Calculated properties

With PBEsol, we obtain for HfNi2GaAs (I4mm) an average volume per atom of 14 Å3/atom.
Calculations on a neutral Sn-on-Se antisite (next to 3 Sn) in SnPtSe4 (P-3m1) (24-atom cell, from the pure elements) with PET-MAD-S 1.6 (machine-learned potential) (remark: doubtful: it includes the strain energy of another functional's geometry) yield a defect formation energy of 1.9 eV.
Calculations on rocksalt hafnium carbide with MACE-MPA-0 (machine-learned potential) yield an aggregate compressional wave velocity V_P of 6.678 km/s, a polycrystalline transverse sound velocity of 4.037 km/s and a Debye characteristic temperature from elastic data of 571.3 K. In experiments on it, the Debye temperature is 461 K (NaCl type, 298 K, diffraction, X-ray Debye-Waller factors).
Calculations on SrSm2Se4 (I-42d) with G0W0@r2SCAN (remark: 4f levels left out) yield a minimum direct gap from r²SCAN-based G₀W₀ of 3.06 eV and a r2SCAN-based G0W0 direct–fundamental gap difference of 0.00 eV.
Calculations on TiSiF6 (R-3) with r2SCAN+U yield a crystallographic density D_x of 3.27 g/cc and a ΔE vs. competing phases of 26 meV atom⁻¹.
With Stillinger-Weber (force field), we obtain for a two-dimensional crystal of W2S3Se (-1% in-plane uniaxial strain perpendicular to the shortest lattice vector) an elastic strain energy of 1.110 meV atom⁻¹ and a uniaxial stress (tension positive) of -1.234 N/m.
With PBEsol, we obtain for cubic antiperovskite potassium auride oxide a bulk modulus B of 21 GPa.
Calculations on NaBaAu4 (P6/mmm) with PBEsol with the coupling to phonons yield a γ of 4.64 mJ/(mol K²).
Calculations on lithium metagermanate (Li2GeO3) (Cmc21) with r2SCAN (remark: without LO-TO splitting) yield a highest-frequency Γ mode without LO–TO splitting of 797 cm^-1.
With HSE06@PBE, we obtain for BaSrZr2O6 (R3m) (+0.75% isotropic strain within the (0001) plane) a theoretical E_g^dir of 5.129 eV.
Calculations on a two-dimensional crystal of BiSbTe3 (P2/m) (1 monolayer) with PBE+D3(BJ) yield a cleavage energy of 0.4 J m-2.
With r2SCAN, we obtain for Lu6Co6Ni16Al (R-3m) a crystallographic density D_x of 10.02 g/cc, a ΔE vs. competing phases of 45 meV atom⁻¹, a cohesive energy E_c of 4.88 eV/atom and a density of states at the Fermi energy of 0.76 per eV per atom.